{"compound": "Cs2PbCl4Br2", "space_group": "I4/mmm", "method": "r2SCAN meta-GGA", "computed band gap [eV]": 1.2}
{"compound": "CaP2", "space_group": "P21/c", "method": "r2SCAN + SOC", "remark": "The undoped crystal's own electrons and holes change the coefficient by 10 μV/K or more up to 10¹⁸ per cm³ at 900 K, and the second set's often at heavier doping and lower temperature too. Those values hang on the gap, and on giving electrons and holes the same relaxation time. r2SCAN usually makes a gap too narrow. HSE06 gives these bands a gap of 1.52 eV", "undoped carriers of each sign (600 K) [per cm³]": 3e+15, "undoped carriers of each sign (900 K) [per cm³]": 2.2e+17}
{"compound": "La2Cu2O2TeS", "space_group": "P4mm", "system": "S vacancy", "method": "DD-RSH-CAM", "transition level above valence band (0/-1) [eV]": 2.09, "transition level below conduction band (0/-1) [eV]": 0.50, "transition level above valence band (-1/-2) [eV]": 2.21, "transition level below conduction band (-1/-2) [eV]": 0.38}
{"compound": "Y3ScC2Te2", "space_group": "P3m1", "method": "r2SCAN meta-GGA", "field gradient Vzz (Sc) [×10²¹ V/m²]": 0.47, "field gradient's asymmetry (Sc)": 0.00, "quadrupole coupling size (Sc) [MHz]": 2.51, "highest NQR line (Sc) [MHz]": 0.539}
{"compound": "Zn2GaSbO6", "space_group": "R3", "system": "absolute temperature 300 K", "method": "r2SCAN meta-GGA", "frequency below which heat is carried (50%) [cm-1]": 64, "frequency below which heat is carried (90%) [cm-1]": 193}
{"compound": "amorphous Si0.57Y0.33Ta0.1O1.88", "method": "HSE06 hybrid DFT", "remark": "a learned potential made the glass", "computed gap with tail states [eV]": 5.758}
{"compound": "EuB2", "space_group": "I4/mmm", "method": "HSE06 hybrid DFT", "remark": "not the ground state", "density of states within about 0.2 eV of the Fermi level [states/eV per atom]": 0.308, "spin polarisation near the Fermi level [%]": -10.11, "elastic constant C11 [GPa]": 118.2, "elastic constant C12 [GPa]": 41.41, "elastic constant C13 [GPa]": 0.45, "elastic constant C33 [GPa]": 230.8}
{"compound": "Zr5Se4", "space_group": "I4/m", "method": "r2SCAN meta-GGA", "resistivity at 300 K of a square wire 8 nm wide in r2SCAN, with any correction for spin-orbit coupling [μΩ cm]": 125.2, "Drude lifetime of the electrons at 300 K in r2SCAN, with any correction for spin-orbit coupling [fs]": 8.0, "phonon-limited resistivity at 77 K by Ziman's formula in r2SCAN, with any correction for spin-orbit coupling [μΩ cm]": 16.12, "plasma energy in r2SCAN, with any correction for spin-orbit coupling [eV]": 2.47, "rise of the phonon-limited resistivity with temperature at 300 K in r2SCAN, with any correction for spin-orbit coupling [% per K]": 0.360, "ratio of the highest to the lowest resistivity by direction": 1.08}